Task: estimate the Boltzmann equation in r2SCAN result for Li2GeSe3 (Cmc21).
Answer: off-diagonal fraction κOD/κL at 300 K (BTE, r2SCAN) 4.21 %, ratio of maximum to minimum directional lattice thermal conductivity at 300 K from the Boltzmann transport equation with the r2SCAN functional 1.34, κ_lat along the lowest-conductivity axis (T = 300 K, BTE, r²SCAN) 2.47 W/m-K, average frequency-normalised phonon linewidth at 300 K (Boltzmann transport, r2SCAN) 2.13 % and directionally averaged lattice thermal conductivity κL at 300 K from the r2SCAN phonon BTE 2.86 W/m-K

Q: What does Boltzmann equation in r2SCAN give for monoclinic MgTi2O2(PO4)2 (P21/c)?
A: The off-diagonal fraction κOD/κL at 300 K (BTE, r2SCAN) is 10.82 %, the ratio of maximum to minimum directional lattice thermal conductivity at 300 K from the Boltzmann transport equation with the r2SCAN functional is 1.22, the κ_lat along the lowest-conductivity axis (T = 300 K, BTE, r²SCAN) is 5.41 W/m-K, the average frequency-normalised phonon linewidth at 300 K (Boltzmann transport, r2SCAN) is 1.67 %, the directionally averaged lattice thermal conductivity κL at 300 K from the r2SCAN phonon BTE is 5.82 W/m-K and the r2SCAN orientationally averaged lattice thermal conductivity κ_lat for 20 nm grains at 300 K is 2.95 W/m-K.

Q: What does Boltzmann equation in r2SCAN give for tetragonal Cs4HgGa12Sb6P4 (I-42m)?
A: The off-diagonal fraction κOD/κL at 300 K (BTE, r2SCAN) is 8.45 %, the ratio of maximum to minimum directional lattice thermal conductivity at 300 K from the Boltzmann transport equation with the r2SCAN functional is 1.01, the κ_lat along the lowest-conductivity axis (T = 300 K, BTE, r²SCAN) is 1.73 W/m-K, the average frequency-normalised phonon linewidth at 300 K (Boltzmann transport, r2SCAN) is 1.46 % and the directionally averaged lattice thermal conductivity κL at 300 K from the r2SCAN phonon BTE is 1.74 W/m-K.

Q: What does Boltzmann equation in r2SCAN give for monoclinic Na2In2Bi2Sb5As (Pm)?
A: The off-diagonal fraction κOD/κL at 300 K (BTE, r2SCAN) is 8.96 %, the ratio of maximum to minimum directional lattice thermal conductivity at 300 K from the Boltzmann transport equation with the r2SCAN functional is 4.62, the κ_lat along the lowest-conductivity axis (T = 300 K, BTE, r²SCAN) is 0.36 W/m-K, the average frequency-normalised phonon linewidth at 300 K (Boltzmann transport, r2SCAN) is 3.64 % and the directionally averaged lattice thermal conductivity κL at 300 K from the r2SCAN phonon BTE is 0.94 W/m-K.

Task: estimate the Boltzmann equation in r2SCAN result for La3ScO6 (R-3).
Answer: off-diagonal fraction κOD/κL at 300 K (BTE, r2SCAN) 7.85 %, ratio of maximum to minimum directional lattice thermal conductivity at 300 K from the Boltzmann transport equation with the r2SCAN functional 1.14, lattice thermal conductivity along the least conductive direction at 300 K (r2SCAN) 4.91 W/m-K, average frequency-normalised phonon linewidth at 300 K (Boltzmann transport, r2SCAN) 2.72 % and directionally averaged lattice thermal conductivity κL at 300 K from the r2SCAN phonon BTE 5.35 W/m-K

Task: estimate the Boltzmann equation in r2SCAN result for orthorhombic MgGeN2 (Pna21).
Answer: off-diagonal fraction κOD/κL at 300 K (BTE, r2SCAN) 0.40 %, ratio of maximum to minimum directional lattice thermal conductivity at 300 K from the Boltzmann transport equation with the r2SCAN functional 1.08, κ_lat along the lowest-conductivity axis (T = 300 K, BTE, r²SCAN) 62.58 W/m-K, average frequency-normalised phonon linewidth at 300 K (Boltzmann transport, r2SCAN) 0.41 % and κl,avg at T = 300 K (r²SCAN) 65.0 W/m-K

Task: estimate the Boltzmann equation in r2SCAN+rVV10 result for trigonal AlSiO3 (P-31m).
Answer: off-diagonal fraction κOD/κL at 300 K (BTE, r2SCAN) 1.01 %, ratio of maximum to minimum directional lattice thermal conductivity at 300 K from the Boltzmann transport equation with the r2SCAN functional 1.52, κ_lat along the lowest-conductivity axis (T = 300 K, BTE, r²SCAN) 47.49 W/m-K, average frequency-normalised phonon linewidth at 300 K (Boltzmann transport, r2SCAN) 0.52 %, directionally averaged lattice thermal conductivity κL at 300 K from the r2SCAN phonon BTE 64.08 W/m-K and average lattice thermal conductivity at 300 K for a grain size of 20 nm (r2SCAN+rVV10) 12.84 W/m-K

Q: What does Boltzmann equation in r2SCAN give for tetragonal ZnBeGe2N4 (I-4)?
A: The off-diagonal fraction κOD/κL at 300 K (BTE, r2SCAN) is 0.20 %, the ratio of maximum to minimum directional lattice thermal conductivity at 300 K from the Boltzmann transport equation with the r2SCAN functional is 1.22, the κ_lat along the lowest-conductivity axis (T = 300 K, BTE, r²SCAN) is 47.35 W/m-K, the average frequency-normalised phonon linewidth at 300 K (Boltzmann transport, r2SCAN) is 0.34 %, the directionally averaged lattice thermal conductivity κL at 300 K from the r2SCAN phonon BTE is 50.80 W/m-K and the r2SCAN orientationally averaged lattice thermal conductivity κ_lat for 20 nm grains at 300 K is 7.4 W/m-K.